{"compound": "CuGa2O4 (copper(II) gallate)", "space_group": "I41/amd, #141", "method": "r²SCAN", "unit cell volume [Å³]": 285.6, "number of formula units Z": 4}
{"compound": "SrRh3Sn2", "space_group": "P6/mmm, #191", "method": "r²SCAN", "conventional cell volume [Å³]": 122.2, "number of formula units Z": 1}
{"compound": "RhPCl2", "space_group": "P3m1, #156", "method": "rVV10", "unit cell volume [Å³]": 81.56, "number of formula units Z": 1}
{"compound": "Ti5Ge3", "space_group": "P63/mcm, #193", "method": "r²SCAN", "volume of the conventional unit cell [Å³]": 256.3, "number of atoms in the cell": 16}